crystal, symmetry, system, functional, filled surface states above valence top [eV], tensile surface stress averaged over directions [N/m]
calcium carbonate, P-1, "(001) facet, outermost layer O, subsurface O and CaC", DFT-r2SCAN, 0.27, 1.3